[r2SCAN] Ta2WAl [P4/mmm]: length of lattice vector a = 3.336 Å, cell parameter along the c axis = 6.030 Å, ρ = 14.17 g/cc, mean NN distance = 2.794 Å, mean interatomic distance between aluminum and its 14 nearest neighbouring atoms = 2.990 Å
[r2SCAN] BaMo2O5(SeO3)2 [Cmc21]: Bader partial charge averaged over Ba sites = 1.73 e, Bader partial charge averaged over Mo sites = 2.82 e, Bader partial charge averaged over Se sites = 2.12 e, Bader partial charge averaged over O sites = -1.06 e
[r2SCAN+U] NaMoO(PO4) [C2/c]: calculated min. direct gap = 0.69 eV
[r2SCAN] BaSr3Zn [Pm-3m]: atomic volume = 51.5 Å3/atom